Simulation summary

Crystal; Space group; Method; Result
carbonyl sulfide; #160; DFT-r2SCAN; cell volume (hexagonal axes, 9 atoms) 203.1 Å³
barium oxide; #109; DFT-r2SCAN; "unit cell volume 162.7 Å³; number of atoms in the cell 8"